Computed values

Sr3LaWN5 (P21/c) | r²SCAN | unit cell volume: 1474 Å³ | number of formula units Z: 8 | volume per atom: 18.42 Å³
orthorhombic K2AgAuSe2 (Amm2, #38) | r²SCAN | volume of the conventional unit cell: 327.2 Å³ | number of atoms in the cell: 12
TlSe-type InGaTe2 (I4/mcm, #140) | r²SCAN | volume of the conventional unit cell: 494.4 Å³ | number of formula units Z: 4
tetragonal AlNi3Pt4 (I4/mmm, #139) | PET-OMat-S (machine-learned potential) | volume of the unit cell (16 atoms): 216.6 Å³
rhombohedral Fe3Co3B4O12 (R3, #146) | PBE+U | unit cell volume (hexagonal axes, 66 atoms): 755.0 Å³ | volume per atom: 11.44 Å³
MoGaOBr4 (C2) | rVV10 | unit-cell volume: 363.4 Å³ | number of atoms in the cell: 14
tetragonal Sc4PdAg3 (P4/mmm, #123) | vdW-DF3-opt1 | volume of the unit cell (Z = 1): 151.2 Å³
CdZnNb2O7 (C2) | PBE | unit-cell volume: 328.4 Å³ | number of atoms in the cell: 22
beta-RbSiH3 | r²SCAN | unit cell volume (Z = 2): 183.1 Å³ | volume per atom: 18.31 Å³
tetragonal Li2BeP2 (P-421m, #113) | r²SCAN | unit cell volume (Z = 2): 141.7 Å³
monoclinic Si3C (C2/m, #12) | Tersoff (force field) | unit cell volume (Z = 4): 231.2 Å³ | volume per atom: 14.45 Å³
cubic double perovskite Ba2YTaO6 | PBEsol | volume of the unit cell: 595.2 Å³ | number of formula units Z: 4 | volume per atom: 14.88 Å³
cubic antiperovskite Ca3AuN | PBEsol | unit cell volume (Z = 1): 108.6 Å³ | volume per atom: 21.72 Å³
rhombohedral Sr3Ru(CN)4 (R3m, #160) | r2SCAN+rVV10 | cell volume (hexagonal axes): 643.7 Å³ | number of formula units Z: 3 | volume per atom: 17.88 Å³
tetragonal Sc2IrPt (P4/mmm, #123) | MACE-MPA-0 (machine-learned potential) | cell volume (4 atoms): 69.27 Å³
monoclinic BiBO3 (P21/c, #14) | HSE06 | cell volume (20 atoms): 267.9 Å³ | volume per atom: 13.39 Å³
orthorhombic NaB15 (Imma, #74) | B3LYP | volume of the conventional unit cell: 508.2 Å³ | number of formula units Z: 4 | volume per atom: 7.940 Å³
monoclinic Ba2HfSe4 (P21/m, #11) | MACE-MPA-0 (machine-learned potential) | volume of the conventional unit cell: 487.4 Å³ | number of atoms in the cell: 14
rhombohedral FeRhF6 (R-3, #148) | HSE06 | conventional cell volume (hexagonal axes, Z = 3): 306.5 Å³
monoclinic Sr2IrTaO6 (P21/c, #14) | r²SCAN | cell volume: 252.4 Å³ | number of formula units Z: 2
orthorhombic NbGaPd2 (F222, #22) | r2SCAN+SOC | cell volume V: 246.9 Å³ | number of atoms in the cell: 16 | volume per atom: 15.43 Å³
trigonal AlNb2AsS4 (P-3m1, #164) | PBE | cell volume: 150.7 Å³ | number of formula units Z: 1 | volume per atom: 18.84 Å³
tetragonal Mg3Cd2ZnS6 (P-4m2, #115) | LDA | volume of the unit cell (12 atoms): 267.9 Å³ | volume per atom: 22.33 Å³
Mo2ReIr2B3 (P3m1) | r²SCAN | cell volume: 95.44 Å³ | number of atoms in the cell: 8